Calculated properties

PdNi11Ta2Ca2 (space group #139) | r2SCAN | formation energy from the elements -0.1 eV per atom